Calculated properties

Within r²SCAN+rVV10 with HSE06 band edges, rhombohedral GeTe (11-20) grown on MoSe2 (0001) is found to have a conduction band offset Ec(GeTe) − Ec(MoSe2) of -0.104 eV.
Within r²SCAN+rVV10 with HSE06 band edges, SnS (100) grown on Al4C3 (0001) is found to have a conduction band offset Ec(SnS) − Ec(Al4C3) of -0.99 eV.
Pnma BiCuS2(001) on Pnma YCuS2(100) was studied in r²SCAN+rVV10 with HSE06 band edges, where its conduction band offset Ec(BiCuS2) − Ec(YCuS2) equals -1.24 eV.
AlP (100) grown on cubic ZnS (100), lattice match 2 was studied in HSE06 (remark: this method missed its lab check), where its conduction band offset Ec(AlP) − Ec(ZnS) equals -0.83 eV.